Simulation summary

tetragonal Ga<sub>3</sub>Ir<sub>4</sub>V (I4/mmm, tetragonal) by DFT (r2SCAN) => Weiss constant θ 39 K
rhombohedral NiTeSe<sub>2</sub> (R-3m, rhombohedral) by DFT (r2SCAN) => Weiss constant θ -73 K
monoclinic CoCu<sub>2</sub>SiO<sub>5</sub> (C2/m, monoclinic) by r2SCAN+U => Weiss constant θ -24 K
monoclinic TiRbCs<sub>2</sub>Cl<sub>6</sub> (C2/m, monoclinic) by r2SCAN+U+rVV10 => Weiss constant θ -0.15 K
orthorhombic NiGdCsO<sub>3</sub> (Cmcm, orthorhombic) by r2SCAN+U => Weiss constant θ -54 K
triclinic C<sub>10</sub>H<sub>20</sub>MnO<sub>12</sub> (P-1, triclinic) by r2SCAN+U+rVV10 => Weiss constant θ -0.065 K
LaMnRhP2 (I-4m2) by DFT (r2SCAN) => Weiss constant θ -345 K
MgCrP2O7 (P-1) by r2SCAN+U => Weiss constant θ 0.88 K
trigonal CrLiRb<sub>2</sub>Cl<sub>6</sub> (P-3m1, trigonal) by r2SCAN+U+rVV10 => Weiss constant θ -8.6 K
K2VSe3 (P-1) by DFT (r2SCAN) => Weiss constant θ -311 K
rhombohedral CoAg<sub>3</sub>Na<sub>3</sub>Cl<sub>8</sub> (R-3m, rhombohedral) by r2SCAN+U => Weiss constant θ -2.4 K
monoclinic RuMnLaCaO<sub>6</sub> (Pc, monoclinic) by DFT (r2SCAN) => Weiss constant θ -526 K, exchange stiffness parameter 3.5 pJ/m
Cs7Fe4Te8 (Cc) by DFT (r2SCAN) => Weiss constant θ 269 K
monoclinic MoTlF<sub>6</sub> (C2/m, monoclinic) by r2SCAN+U => Weiss constant θ -0.64 K
ZnCoF6 (P-31c) by r2SCAN+U => Weiss constant θ -8.8 K
LaFe2Si2 (I4/mmm) by DFT (r2SCAN) => Weiss constant θ -586 K
orthorhombic PdCuO<sub>2</sub> (Pmmm, orthorhombic) by DFT (r2SCAN) => Weiss constant θ -197 K
InCrF4 (C2/m) by r2SCAN+U+rVV10 => Weiss constant θ 23 K
Pb2CeMnO6 (#12) by r2SCAN+U => Weiss constant θ -56 K
monoclinic VYF<sub>5</sub> (C2/c, monoclinic) by r2SCAN+U => Weiss constant θ -0.91 K